At the r²SCAN level, the (10-10) surface of LuH3 (P-3c1) (ending in H over LuH2) shows a vertical relaxation of surface hydrogen (negative towards the centre of the slab) of -0.16 angstrom.
At the r²SCAN level, YAlO3(0 1 0) surface (Cmcm, #63) (terminated by 2 Al, with 2 O beneath) shows a vertical relaxation of surface aluminum (negative towards the centre of the slab) of -0.80 angstrom.
At the r²SCAN level, the (0001) surface of BaLaZn2Ge2 (P-3m1) (ending in half a plane of Ba over ZnGe) shows a vertical relaxation of surface barium (negative towards the centre of the slab) of -0.33 angstrom.
At the r²SCAN level, CuZn2AlS4(0 0 1) surface (I-42m, #121) (terminated by half a layer of Zn, with 2 S beneath) shows a vertical relaxation of surface zinc (negative towards the centre of the slab) of -1.14 angstrom.
At the r²SCAN level, ordered Mg0.5Zn0.5Ag(1 0 0) surface (Fm-3m, #225) (terminated by half a layer of Ag, with MgZn beneath) shows a vertical relaxation of surface silver (negative towards the centre of the slab) of -0.23 angstrom.
According to r²SCAN, SrPtAs(0001) surface (P63/mmc, #194) (terminated by half a layer of Sr, with PtAs beneath) has a vertical relaxation of surface strontium (negative towards the centre of the slab) of -0.40 angstrom.
At the r²SCAN level, the (101) surface of reidite (ZrSiO4) (I41/a) (ending in ZrO over O) shows a vertical relaxation of surface oxygen (negative towards the centre of the slab) of 0.25 angstrom and a vertical relaxation of surface zirconium (negative towards the centre of the slab) of -0.28 angstrom.
At the r²SCAN level, MnNi3Al2(10-10) surface (P-3m1, #164) (NiAl-terminated, with MnNi beneath) shows a vertical relaxation of surface nickel (negative towards the centre of the slab) of -0.15 angstrom and a vertical relaxation of surface aluminum (negative towards the centre of the slab) of -0.06 angstrom.
At the r²SCAN level, wurtzite AlP(21-30) surface (AlP-terminated, with AlP beneath) shows a vertical relaxation of surface aluminum (negative towards the centre of the slab) of -0.52 angstrom and a vertical relaxation of surface phosphorus (negative towards the centre of the slab) of 0.15 angstrom.
According to r²SCAN, Cu2V2O7(0 0 1) surface (P-1, #2) (terminated by half a layer of Cu, with O, 2 O and V beneath) has a vertical relaxation of surface copper (negative towards the centre of the slab) of -0.83 angstrom.
At the r2SCAN+U level, the (001) surface of K2Fe(SO4)2·6H2O (P21/c) (ending in H (out of OH2) over H, OH (out of OH2), 2 O, H, K, SO2H, O, H, FeO2, H, O, SO2H, K, H, 2 O, OH2, H, H, OH2 and 2 O) shows a vertical relaxation of surface hydrogen (negative towards the centre of the slab) of -0.70 angstrom.
According to r²SCAN, HfFe2Si2(1 0 0) surface (Pbcm, #57) (Si-terminated, with Fe beneath) has a vertical relaxation of surface silicon (negative towards the centre of the slab) of 0.06 angstrom.
According to r2SCAN+rVV10, La4AsSe3(1 0 0) surface (I4/mmm, #139) (La4AsSe3-terminated, with La4AsSe3 beneath) has a vertical relaxation of surface selenium (negative towards the centre of the slab) of 0.10 angstrom, a vertical relaxation of surface lanthanum (negative towards the centre of the slab) of -0.15 angstrom and a vertical relaxation of surface arsenic (negative towards the centre of the slab) of 0.05 angstrom.
At the r²SCAN level, CaMg2As2(10-12) surface (P-3m1, #164) (terminated by half a layer of Ca, with Mg beneath) shows a vertical relaxation of surface calcium (negative towards the centre of the slab) of -0.23 angstrom.
According to r2SCAN+rVV10, the (010) surface of C10H12Co2N2O10 (P21/c) (ending in half a plane of H over half a plane of CN, half a plane of CH, half a plane of CH, H, half a plane of CN, H, C, O, O, half a plane of H and C) has a vertical relaxation of surface hydrogen (negative towards the centre of the slab) of 0.38 angstrom.
According to r²SCAN, Ce5Tl3(1 0 1) surface (I4/mcm, #140) (Ce-terminated, with Tl beneath) has a vertical relaxation of surface cerium (negative towards the centre of the slab) of -0.34 angstrom.
At the r²SCAN level, La3Ag2In4(0 0 1) surface (C2/m, #12) (In-terminated, with La beneath) shows a vertical relaxation of surface indium (negative towards the centre of the slab) of 0.01 angstrom.
At the r²SCAN level, Ruddlesden-Popper Ba2ZrO4(0 0 1) surface (I4/mmm, #139) (O-terminated, with Ba beneath) shows a vertical relaxation of surface oxygen (negative towards the centre of the slab) of -0.03 angstrom.
According to r2SCAN+rVV10, Rb3Sc2Cl9(10-11) surface (R-3c, #167) (terminated by Cl (out of RbCl3), with RbCl2 (out of RbCl3), Sc, Cl, RbCl, Cl, Sc, RbCl3, RbCl3 and Sc beneath) has a vertical relaxation of surface chlorine (negative towards the centre of the slab) of -0.02 angstrom.
At the r²SCAN level, Bi6RuO12(1 0 -1) surface (P-1, #2) (Bi-terminated, with O and BiO beneath) shows a vertical relaxation of surface bismuth (negative towards the centre of the slab) of -0.22 angstrom.
According to r²SCAN, the (001) surface of SrRh2O4 (Pmmn) (ending in half a plane of Rh over Sr) has a vertical relaxation of surface rhodium (negative towards the centre of the slab) of -0.38 angstrom.
At the r²SCAN level, CoPt3(1 1 0) surface (Pm-3m, #221) (terminated by half a layer of CoPt, with 2 Pt beneath) shows a vertical relaxation of surface cobalt (negative towards the centre of the slab) of -0.27 angstrom and a vertical relaxation of surface platinum (negative towards the centre of the slab) of -0.17 angstrom.
At the r²SCAN level, B2 ScAl(1 1 1) surface (terminated by half a layer of Al, with Sc beneath) shows a vertical relaxation of surface aluminum (negative towards the centre of the slab) of -0.23 angstrom.
According to r²SCAN, Y10NiAl3(10-10) surface (P63/mmc, #194) (terminated by half a layer of Y, with Y beneath) has a vertical relaxation of surface yttrium (negative towards the centre of the slab) of -0.01 angstrom.